Calculated properties

Ti-Ni compound Ti$_{13}$Ni$_{2}$ [No. 2], $\mathrm{Mo_{Ti}}$ (next to 3 Ni and 11 Ti), Mo doping level: 3.85%
functional: AM05
density of electronic states g(E) within roughly 0.4 eV on either side of the Fermi level: 1.333 states/eV per atom

La-Rh-Zn compound La$_{6}$RhZn$_{2}$ [No. 189], neutral $\mathrm{O_{i}}$, 27 atoms per supercell
functional: HSE06
density of electronic states g(E) within roughly 0.4 eV on either side of the Fermi level: 0.888 states/eV per atom

Nb2MoRu4Ag [P4/mmm]
functional: MS-PBEl
density of electronic states g(E) within roughly 0.4 eV on either side of the Fermi level: 0.759 states/eV per atom

strontium zinc silicide (SrZnSi) [No. 194]
functional: r2SCAN+D3(BJ)
density of electronic states g(E) within roughly 0.4 eV on either side of the Fermi level: 0.217 states/eV per atom

magnesium scandium tungsten oxide (Mg$_{2}$ScWO$_{6}$) [No. 146], ordered R3 structure with 25% unlike-atom pairs
functional: SOGGA
density of electronic states g(E) within roughly 0.4 eV on either side of the Fermi level: 0.602 states/eV per atom

Mo1 S5 Se5 Ti4 [No. 156]
functional: rVV10
density of electronic states g(E) within roughly 0.4 eV on either side of the Fermi level: 0.432 states/eV per atom
arithmetic mean of the Voigt and Reuss shear moduli: 26.46 GPa
VRH Young's modulus: 65.52 GPa
C11: 123.9 GPa
C12: 27.28 GPa
C13: 16.02 GPa

Se1 Te2 Zr1 [No. 11]
functional: HSE06+D3(BJ)
remark: doubtful: this method may have relaxed the cell to another structure than the given one
density of electronic states g(E) within roughly 0.4 eV on either side of the Fermi level: 0.166 states/eV per atom

hafnium zirconium germanide (Hf$_{3}$Zr$_{2}$Ge$_{3}$) [No. 193]
functional: HSE12
density of electronic states g(E) within roughly 0.4 eV on either side of the Fermi level: 0.338 states/eV per atom

HfTa3N6 [P21/m], S substituting for N (site 6 of 6), 1 in 24
functional: PBEsol
density of electronic states g(E) within roughly 0.4 eV on either side of the Fermi level: 0.230 states/eV per atom

ordered Cd$_{0.75}$Hg$_{0.25}$TlCl [No. 121], under biaxial strain of +2.4% in the (001) plane
functional: r2SCAN
remark: doubtful
density of electronic states g(E) within roughly 0.4 eV on either side of the Fermi level: 0.088 states/eV per atom

La-Mn-In compound LaMnIn$_{5}$ [No. 123], neutral $\mathrm{V_{In}}$ (11-fold site), 28 atoms per supercell
functional: r2SCAN
density of electronic states g(E) within roughly 0.4 eV on either side of the Fermi level: 0.490 states/eV per atom
spin polarisation near the Fermi level: -13.60 %
net spin magnetic moment per cell: 14.1 μ_B
maximum atom-resolved spin moment: 4.015 μ_B

titanium tantalum vanadium carbide (TiTaVC$_{2}$) [No. 5]
functional: vdW-DF-cx
density of electronic states g(E) within roughly 0.4 eV on either side of the Fermi level: 0.490 states/eV per atom
alloy formation enthalpy from the Immm parent compounds TiTa$_{2}$C$_{2}$ and TiV$_{2}$C$_{2}$: 37.14 meV atom⁻¹

Zr3P4 [I-43d]
functional: PBEsol
density of electronic states g(E) within roughly 0.4 eV on either side of the Fermi level: 0.241 states/eV per atom
arithmetic mean of the Voigt and Reuss shear moduli: 83.98 GPa
VRH Young's modulus: 211.0 GPa
C11: 258.8 GPa
C12: 86.77 GPa
C44: 82.64 GPa

Pt-Ni-Cu compound Pt$_{12}$Ni$_{3}$Cu [No. 123], $\mathrm{Ag_{Pt}}$ (site 3 of 5), Ag doping level: 8.33%
functional: LDA (VWN)
density of electronic states g(E) within roughly 0.4 eV on either side of the Fermi level: 1.327 states/eV per atom
spin polarisation near the Fermi level: -16.67 %
maximum atom-resolved spin moment: 0.546 μ_B

Sb1 Te1 U1 [No. 129], neutral $\mathrm{V_{Te}}$, 24 atoms per supercell
functional: r2SCAN
density of electronic states g(E) within roughly 0.4 eV on either side of the Fermi level: 0.855 states/eV per atom
spin polarisation near the Fermi level: 74.26 %
net spin magnetic moment per cell: 22.93 μ_B
maximum atom-resolved spin moment: 2.714 μ_B

A15 Nb$_{3}$Pt
functional: GAM
remark: doubtful
density of electronic states g(E) within roughly 0.4 eV on either side of the Fermi level: 1.120 states/eV per atom

Zr-V-W compound ZrV$_{4}$W [No. 216], neutral $\mathrm{v_{W}}$, 24 atoms per supercell
functional: revTPSS
density of electronic states g(E) within roughly 0.4 eV on either side of the Fermi level: 1.279 states/eV per atom

Co1 S2 Te1 [No. 166], $\mathrm{P_{S}}$, P doping level: 12.5%
functional: r2SCAN+rVV10
density of electronic states g(E) within roughly 0.4 eV on either side of the Fermi level: 0.367 states/eV per atom

Sr-Ir-Fe-Co compound Sr$_{8}$Ir$_{4}$Fe$_{3}$Co [No. 160], at the lattice parameters of Sr$_{8}$Ir$_{4}$CoPt$_{3}$
functional: LDA
density of electronic states g(E) within roughly 0.4 eV on either side of the Fermi level: 0.971 states/eV per atom
spin polarisation near the Fermi level: -44.93 %
maximum atom-resolved spin moment: 2.343 μ_B

Mn2Fe3Pt3 [R3m], at 9 GPa
functional: PBEsol
remark: doubtful: the cells may be in different spin or electronic states, so their differences needn't come from the stated change
density of electronic states g(E) within roughly 0.4 eV on either side of the Fermi level: 1.127 states/eV per atom
maximum atom-resolved spin moment: 2.702 μ_B

ordered TiS$_{0.5}$Se$_{1.25}$Te$_{0.25}$ [No. 156]
functional: v2-sregTM
density of electronic states g(E) within roughly 0.4 eV on either side of the Fermi level: 0.385 states/eV per atom

Cu-Rh-Ni-Al compound Cu$_{4}$Rh$_{2}$NiAl$_{7}$ [No. 12], at the lattice parameters of Ru$_{4}$Rh$_{2}$NiAl$_{7}$
functional: r2SCAN
density of electronic states g(E) within roughly 0.4 eV on either side of the Fermi level: 0.280 states/eV per atom

Mg-Pd-Au-Zn compound Mg$_{3}$PdAu$_{5}$Zn$_{3}$ [No. 44], +1.5% strain applied along the [100] axis
functional: HSEsol
density of electronic states g(E) within roughly 0.4 eV on either side of the Fermi level: 0.226 states/eV per atom

C2 Mo1 N4 Ru1 Ta4 [No. 8]
functional: vdW-DF
density of electronic states g(E) within roughly 0.4 eV on either side of the Fermi level: 0.445 states/eV per atom
alloy formation enthalpy from the Pm parent compounds Ta$_{2}$MoCN$_{2}$ and Ta$_{2}$RuCN$_{2}$: 14.07 meV atom⁻¹

lanthanum titanium germanide (LaTiGe$_{3}$) [No. 194], neutral $\mathrm{V_{La}}$, 30 atoms per supercell
functional: optB88-vdW
density of electronic states g(E) within roughly 0.4 eV on either side of the Fermi level: 0.453 states/eV per atom

Mn-Fe-Sn compound Mn$_{2}$FeSn$_{3}$ [No. 65], $\mathrm{Al_{Sn}}$ (site 1 of 2), 1 in every 18 substituted
functional: LDA
density of electronic states g(E) within roughly 0.4 eV on either side of the Fermi level: 0.665 states/eV per atom
spin polarisation near the Fermi level: -29.32 %
net spin magnetic moment per cell: 37.5 μ_B
maximum atom-resolved spin moment: 2.388 μ_B

Ba2AgIrS4 [Amm2], 2 + 2 superlattice
functional: LDA
density of electronic states g(E) within roughly 0.4 eV on either side of the Fermi level: 0.500 states/eV per atom

V-Cr-Fe-Ga compound VCrFeGa [No. 216], $\mathrm{Li_{Ga}}$, 1 in every 8 substituted
functional: TM
remark: doubtful
density of electronic states g(E) within roughly 0.4 eV on either side of the Fermi level: 0.629 states/eV per atom
spin polarisation near the Fermi level: -78.17 %
net spin magnetic moment per cell: 17.95 μ_B
maximum atom-resolved spin moment: 2.172 μ_B

Ta-W-Mo compound TaW$_{5}$Mo$_{2}$ [No. 55], neutral $\mathrm{V_{W}}$ (site 3 of 3), 32 atoms per supercell
functional: WC
density of electronic states g(E) within roughly 0.4 eV on either side of the Fermi level: 0.527 states/eV per atom

Nb-Mo-Ru compound Nb$_{4}$Mo$_{3}$Ru [No. 47]
functional: MS1
density of electronic states g(E) within roughly 0.4 eV on either side of the Fermi level: 0.571 states/eV per atom

zirconium silver antimonide (ZrAgSb) [No. 62]
functional: r2SCAN
density of electronic states g(E) within roughly 0.4 eV on either side of the Fermi level: 0.393 states/eV per atom
arithmetic mean of the Voigt and Reuss shear moduli: 34.55 GPa
VRH Young's modulus: 93.08 GPa
ν$_{H}$: 0.347
longitudinal sound velocity v$_{l}$ (polycrystalline): 4.209 km s⁻¹
speed of sound (shear waves, polycrystal): 2.037 km s⁻¹

strontium lanthanum telluride (SrLa$_{4}$Te$_{5}$) [No. 139], neutral $\mathrm{V_{Te}}$ (next to 2 La and 4 Sr), 30 atoms per supercell
functional: N12
density of electronic states g(E) within roughly 0.4 eV on either side of the Fermi level: 1.143 states/eV per atom